When Zr5Cr [P4/mmm] is calculated with r2SCAN, the magnetization M is 0.00 μ_B/atom.
When hafnium niobium oxide (HfNbO4) [I4_1md] is calculated with PBEsol+U, the static dielectric constant is 32.7.
When Pt2ZrGa intermetallic [P6_3/mmc] is calculated with r2SCAN, the bare plasma frequency ωpl is 4.34 eV, the rms Fermi velocity ⟨v_F²⟩^(1/2) is 4.80 ×10⁵ m/s, the product of resistivity and mean free path is 14.1 ×10⁻¹⁶ Ω m², the ωp,min is 3.16 eV, the largest intraband plasma frequency is 4.83 eV and the ρλ product along the best axis is 12.1 ×10⁻¹⁶ Ω m².
When NbOF3 [P2_12_12_1] is calculated with r2SCAN (remark: signs depend on the cell's orientation), the piezoelectric stress coefficient e14 is 0.51 C/m2, the piezoelectric stress coefficient e25 is 0.40 C/m2 and the piezoelectric stress coefficient e36 is 0.41 C/m2.
When BL AuBr is calculated with r2SCAN+rVV10 (remark: this method failed a lab check: normal stiffness), the interfacial normal stiffness is 37.3 GPa/nm.
When the (001) surface of ordered Hg0.4Cd0.4Zn0.2Se [I-4m2] (a half layer of Hg termination above Se and Hg and, on the other side, a half layer of Hg termination above Se and Cd) is calculated with r2SCAN+rVV10, the surface energy averaged over both terminations is 0.25 J/m^2 and the mean surface stress (fxx + fyy)/2 (tension positive) is 0.3 N/m.
When cesium copper zirconium sulfide (CsCuZrS3) [Cmcm] is calculated with revPBE, the E_form is -1.23 eV per atom.
When barium calcium magnesium arsenide (BaCaMgAs2) [Cmc2_1] (at a temperature of 600 K) is calculated with r2SCAN+rVV10, the frequency at 50% cumulative lattice thermal conductivity for 100 nm grains is 51 cm-1 and the frequency at 90% cumulative lattice thermal conductivity for 100 nm grains is 135 cm-1.
When Ca3Te2Se [Immm] is calculated with r2SCAN+rVV10, the rms vibrational amplitude of Ca in the a direction at 298 K is 0.104 Å, the rms vibrational amplitude of Ca in the b direction at 298 K is 0.109 Å, the rms displacement of Ca along c at 298 K is 0.104 Å, the rms vibrational amplitude of Te in the a direction at 298 K is 0.097 Å, the rms vibrational amplitude of Te in the b direction at 298 K is 0.094 Å and the rms displacement of Te along c at 298 K is 0.095 Å.
When HfTaFeCo intermetallic [F-43m] is calculated with r2SCAN, the shear modulus μ is 78.2 GPa, the Young's modulus E is 205 GPa, the Poisson's ratio σ is 0.31, the density ρ is 13.1 g cm⁻³, the incompressibility K is 181 GPa and the universal anisotropic index is 0.10.
When KTiF2Cl2 [P4/mmm] is calculated with mBEEF, the electronic DOS in a window of about ±0.2 eV centered on the Fermi energy is 0.331 states/eV per atom, the electron spin polarization in an energy window around EF is 100 % and the largest atomic spin magnetic moment is 0.959 Bohr magnetons.
We ran r2SCAN+rVV10 on chalcopyrite CdSnAs2 and found that its density ρ is 5.65 g cm⁻³, its energy above the convex hull of competing phases is -52 meV atom⁻¹ and its E_coh per atom is 2.90 eV per atom. As measured, it has a density of 5.72 g/cm³ (chalcopyrite).
When sodium strontium actinium fluoride (NaSr2AcF8) [Pmmm] is calculated with r2SCAN, the calculated min. direct gap is 6.52 eV and the calculated band gap in the presence of spin-orbit coupling is 6.50 eV.
When Ba2Au3Sn intermetallic [Pmm2] is calculated with r2SCAN, the real part of the dielectric function at 633 nm is -2.6 and the optical dielectric constant (imaginary part, 633 nm) is 12.
When hexagonal tungsten mononitride (0001)/trigonal Ag2BaS2(0001) is calculated with r2SCAN+rVV10 (remark: this method failed a lab check: work of separation), the work of separation is 2.37 J/m^2.
When Sc2CoPd intermetallic [P4/mmm] is calculated with r2SCAN, the maximum sphere-projected spin moment is 1.50 Bohr magnetons.